First-principles data

Crystal	Space group	Theory	Result
HgInPTe	R3m	DFT (r2SCAN)	conventional cell volume (hexagonal axes, Z = 3) 361.1 Å³; volume per atom 30.09 Å³
Ba4P2O	Cmce, No. 64	r2SCAN+rVV10	conventional cell volume 878.9 Å³; number of atoms in the cell 28
TiPtZn	P4/nmm, No. 129	HISS	conventional cell volume (Z = 2) 93.76 Å³
LiScZn2Ge2	P-3m1, No. 164	DFT (r2SCAN)	conventional cell volume (6 atoms) 98.34 Å³
GaAl7	Fm-3m	DFT (r2SCAN)	conventional cell volume 512.0 Å³; number of formula units Z 4; volume per atom 16.00 Å³
Ag11CuSn4	Amm2, No. 38	PET-OMat-S (machine-learned potential)	conventional cell volume (Z = 2) 610.6 Å³
Zn4SnSb	P4/mmm, No. 123	hybrid DFT (HSE06)	conventional cell volume (Z = 1) 133.0 Å³
Ta2NbSiC4	P3m1, No. 156	DFT-PBEsol	conventional cell volume 103.9 Å³; number of formula units Z 1; volume per atom 12.99 Å³